Simulation summary

[r²SCAN+U] monoclinic Ca3Hg5Fe2O10 (calcium mercury iron oxide) [Cm, #8]: formation energy = -1.59 eV per atom